Simulation summary

ScSbO4 (Cmmm) by r2SCAN -> average LO phonon energy 80 meV
B1 magnesium selenide by r2SCAN -> average LO phonon energy 39 meV
NiSrTeO6 (P312) by r2SCAN+U -> average LO phonon energy 47 meV
Ca4GeP4 (P42/nmc) by r2SCAN -> average LO phonon energy 38 meV
Pb5Zr3Ti2O15 (PZT 60/40) (Cm) by r2SCAN -> average LO phonon energy 58 meV
Zn3K2O4 (C2/c) by r2SCAN -> average LO phonon energy 50 meV
ScCuCaSe3 (P2_1/m) by r2SCAN -> average LO phonon energy 31 meV
Bi2Ni4Hf3Sb2 (I-42m) by r2SCAN -> average LO phonon energy 29 meV
YScO2Te (P21/m) by r2SCAN -> average LO phonon energy 44 meV
CsIOF4 (Pnma) by r2SCAN -> average LO phonon energy 25 meV
BiSiTe3 (P-31m) by r2SCAN+rVV10 and r2SCAN -> average LO phonon energy 15 meV
Sc2SiO5 (scandium oxyorthosilicate) (I4_1/amd) by r2SCAN -> average LO phonon energy 83 meV
SrYAgS3 (P21/m) by r2SCAN -> average LO phonon energy 34 meV
Al2Se3 (aluminium selenide) (Cc) by r2SCAN -> average LO phonon energy 34 meV
PdSr2O4 (Pbam) by r2SCAN -> average LO phonon energy 51 meV
B2CS (I-42d) by r2SCAN -> average LO phonon energy 117 meV